Calculations on Mn3Pd5Sn2 in R-3m with r2SCAN (remark: 89% if the elements aren't told apart) yield a relative area of the most exposed facet family in the Wulff construction of 45 %.